DFT results

Crystal	Space group	Functional	Remark	Result
ordered NiGe0.5Si0.5	P4/mmm	LDA	doubtful: it relaxed to a cell whose proportions differ from the given one's by over 8%	conventional cell volume 46.79 Å³; number of atoms in the cell 4
Co5Zn	P-3m1	r2SCAN	-	conventional cell volume 67.74 Å³; number of atoms in the cell 6
ramsdellite-type titanium dioxide	-	HSE06	-	unit cell volume 136.3 Å³; number of formula units Z 4
Mn4Fe4Pt	I4/mmm	PBEsol	-	unit cell volume 204.3 Å³; number of formula units Z 2
ZrNbN2	C2/m	SevenNet-0 (machine-learned potential)	-	conventional cell volume 94.24 Å³; number of atoms in the cell 8; volume per atom 11.78 Å³
AgCu	Cmmm	EAM (force field)	-	unit-cell volume (16 atoms) 237.5 Å³
La3Ti3Al2C2	Fmmm	OFR2	-	unit cell volume (Z = 4) 821.0 Å³
LaPtBN	P4/nmm	r2SCAN	-	conventional cell volume 115.8 Å³; number of atoms in the cell 8